First-principles data

CuMgScSe3 (P21/m); DFT-r2SCAN; quadrupole coupling size (Mg) 3.04 MHz; highest NQR line (Mg) 0.832 MHz; field gradient Vzz (Sc) 0.67 ×10²¹ V/m²; field gradient's asymmetry (Sc) 0.10; quadrupole coupling size (Sc) 3.59 MHz; highest NQR line (Sc) 0.768 MHz
DyAsS (Pnma); DFT-r2SCAN; reflectance (450 nm) 36 %; reflectance (550 nm) 44 %; reflectance (633 nm) 50 %; reflectance (650 nm) 50 %
michenerite (PdBiTe), (211)-oriented surface; DFT-r2SCAN; surface energy 0.60 J/m2
ordered Zr0.75Ti0.25O2 (I-42m), (112)-oriented surface, terminated by 2 O, with O beneath, from the bulk band edges; DFT-r2SCAN; surface electron affinity 3.66 eV
RuAl(110) deposited on NbB(111); r²SCAN+rVV10; work of separation 4.30 J/m²; work of adhesion (at most twice the metal's surface energy) 4.30 J/m²; contact angle 54 degrees; spacing 1.82 Å
Ag4Lu (I4/m); DFT-r2SCAN; elastic constant (C16) -11.2 GPa
zinc hexafluorostannate (R-3), H in an interstitial position (H(i)), in the growth environment that most promotes this defect; r²SCAN with HSE06 band edges; formation energy with Fermi level at valence band top (charge +1) -3.21 eV; formation energy with Fermi level at valence band top (charge -1) 7.86 eV
Al2Co3V (P4/mmm), using the VCo3Ga2 cell parameters; DFT-r2SCAN (remark: without LO-TO splitting); highest zone-center phonon frequency 375 cm-1
Pr2Br5 (P21/m); r²SCAN+rVV10; shear modulus 17 GPa; Young's modulus 42 GPa
Al8Cu3Co4Ir (Pmm2), Pd atom occupying a Cu lattice site (Pd(Cu)) (next to 8 Al, 5 Cu and 1 Ir), 1 out of 6; HSE03; density of states within about 0.4 eV of the Fermi level 0.236 states/eV per atom; spin polarisation near the Fermi level 1.77 %; net spin moment of the cell 6.627 μB; largest spin moment on one atom 1.285 μB
C10H21NO7 (P21); r²SCAN+rVV10; energy above hull 155 meV/atom; cohesive energy 4.36 eV/atom; density 1.45 g/cm³
VSbO5 (C2/c), temp. 300 K; DFT-r2SCAN; isochoric heat capacity 2.06 MJ/(m³ K); cubic forces at classical thermal displacements percent of harmonic 15